* Au2 In3 P2 Sb3 [C2/m]: DFT-PBEsol conventional cell volume (20 atoms) 454.0 Å³
* Ag1 In3 Sn1 [Fmmm]: DFT-r2SCAN conventional cell volume 1017 Å³, number of atoms in the cell 40